1. Ba₂CeBe₂As₄ in C2/m, #12: r²SCAN+rVV10 Be quadrupolar coupling constant CQ (absolute value) 0.095 MHz, highest ν_NQR(Be) 0.054 MHz
2. Ti₃TaMo₈ in Immm, #71: DFT-r2SCAN mean interband ε″ (800–2500 nm) 41
3. MnPt₆Cu in Fm3̄m, #225: DFT-r2SCAN first-neighbor distance r(Mn–Pt) 2.75 Å, first-neighbor distance r(Pt–Cu) 2.75 Å
4. BaSrCdP₂ in Cmc2₁, #36, lattice parameters set to BaSrZnP₂ values: DFT-HSE06 min. optical phonon freq. at Γ (imag. as negative) 72.01 cm^-1
5. CsSrI3 in Cmcm: DFT-r2SCAN low-frequency dielectric constant 6.1
6. Ti₅AuGa₄ in P4/mmm, #123: DFT-r2SCAN mean atoms-in-molecules (AIM) basin volume for Ti 11.8 Å^3, mean atoms-in-molecules (AIM) basin volume for Au 21.6 Å^3, mean atoms-in-molecules (AIM) basin volume for Ga 19.2 Å^3
7. Ga₂AlSb₃ in I4̄m2, #119: r²SCAN + spin-orbit coupling (remark: The undoped crystal's own electrons and holes change the coefficient by 10 μV/K or more up to 10¹⁹ per cm³ at 900 K, and the second set's often at heavier doping and lower temperature too. Those values hang on the gap, and on giving electrons and holes the same relaxation time. r2SCAN usually makes a gap too narrow. HSE06 gives these bands a gap of 0.96 eV) intrinsic S at 600 K -303 μV/K, intrinsic S at 900 K -215 μV/K
8. Ca₂SnMoO₆ in P2₁/c, #14: DFT-r2SCAN tin 5s occupation number per atom 0.6, DOS-weighted average of E − E_VBM over occupied Sn 5s states -8.90 eV, tin 5p occupation number per atom 0.9, DOS-weighted average of E − E_VBM over occupied Sn 5p states -6.40 eV, molybdenum 4d occupation number per atom 3.8, DOS-weighted average of E − E_VBM over occupied Mo 4d states -3.99 eV
9. PdBe5 in F-43m: DFT-r2SCAN computed energy gap 0.00 eV
10. Hf₂Zr₃Fe₂ in C2/m, #12: DFT-r2SCAN TN 280 K, TMF 381 K, asymptotic Curie temperature 93 K, magnon bandwidth 210 meV, spin-wave velocity vsw (maximum) 54 km/s
11. gallium(III) selenite in P6₃/m, #176, for T = 600 K: DFT-r2SCAN lattice thermal conductivity κL in the a direction 2.1 W/m·K, lattice contribution to the b-axis thermal conductivity 2.1 W/m·K, κ_lat (c axis) 3.7 W/m·K
12. Li₂YbSnO₄ in Imm2, #44: DFT-r2SCAN computed energy gap 0.00 eV
13. aluminum(III) oxide(010) in C2/c, #15, 11.5 Å slab: TASK surface ionisation energy 7.32 eV
14. La₂PdS₅ in Pc, #7: r²SCAN+rVV10 magnetization M 0.00 μB per atom
15. ordered Mg₀.₅Cd₀.₅O in Cm, #8, In replacing Cd (InCd), Wyckoff position 2a at (0.51, 0, 0.51), chemical potentials most favourable to the defect: r²SCAN with HSE06 band edges defect formation energy of the +1 charge state for EF at the valence band edge -2.28 eV, defect formation energy of the 0 charge state for EF at the valence band edge 0.07 eV
16. Ba₂(O₂)F₂ in C2/m, #12: r²SCAN + spin-orbit coupling spin-splitting energy ΔE (VB) 0.00 meV, valence-band linear Rashba/Dresselhaus spin-splitting coefficient 0.00 eV Å, spin splitting of the conduction band 0.00 meV, k-linear conduction-band spin-splitting coefficient 0.00 eV Å
17. amorphous aluminum-nitrogen (50 at.% Al and 50 at.% N), Fe replacing Al (FeAl), averaged over sites: DFT-HSE06 (remark: this method missed its lab check in oxides; a learned potential made the glass; only 2 of 6 sites gave a value) E_vert(-1→-2) referenced to the valence band maximum 4.26 eV, vertical trap depth below the conduction band edge for q = -1 → -2 -0.74 eV
18. C₁₂H₂₄N₆O₆S₄ in P1̄, #2: r²SCAN+rVV10 enthalpy of formation -0.40 eV atom⁻¹
19. SrGaAlS₄ in P4/nbm, #125, H in an interstitial position (Hᵢ): r²SCAN with HSE06 band edges emission FWHM at room temperature for hole capture in charge state -1 0.58 eV
20. Cu2SiO4 in I41/amd, temperature: 300: Boltzmann equation in r²SCAN+U average frequency-normalised phonon broadening at room temperature from r2SCAN+U Boltzmann transport calculations 1.08 %, off-diagonal share of the phonon thermal conductivity at room temperature in an r2SCAN+U BTE calculation 2.72 %
21. antiperovskite Ca3BiN in Pm-3m: r²SCANh (remark: without LO-TO splitting) highest-frequency Γ mode without LO–TO splitting 312 cm^-1
22. NaO₂Cl(100) in C2/c, #15, 14.5 Å slab: DFT-HSE06 computed energy gap 4.54 eV
23. LiAc₆Si₂S₁₄ in P3, #143: r²SCAN+rVV10 ωp 0.76 eV, Fermi velocity vF (rms) 1.07 ×10⁵ m/s, resistivity–mean free path product (ρλ) 100 ×10⁻¹⁶ Ω m², ωp,min 0.53 eV, max. plasma freq. 1.09 eV, resistivity–mean free path product along the best axis 52.3 ×10⁻¹⁶ Ω m²
24. bixbyite diindium trioxide in Ia3̄, #206, defect pair of Zn replacing In and an In vacancy (ZnIn–VIn): DFT-HSE06 (remark: the host may rearrange around Zn_In–v_In(0)) (0/-1) thermodynamic transition level above the valence band edge 1.68 eV, (0/-1) thermodynamic transition level below the conduction band edge 0.93 eV